Computed values

Crystal; Space group; Functional; Remark; Result
Li2PbZnO4; #31; r²SCAN+rVV10; -; M_tot per f.u. 0.00 μ_B
Pd7Fe; #225; PBEsol; -; M_tot per f.u. 5.71 μ_B
FeCoCuPb; F-43m; PBE; another spin order may be lower; M_tot per f.u. 4.01 μ_B
CaLa3C6; #5; r2SCAN; -; total magnetic moment per formula unit 0.00 μB